{"compound": "monoclinic In2Sc3P2N3", "space_group": "C2/m", "method": "SOGGA", "remark": "doubtful: it includes the strain energy of another functional's geometry", "energy of mixing ΔE_mix (reference states: In2Sc3N5 and In2Sc3P5, both in space group C2/m) [meV/atom]": 200.2}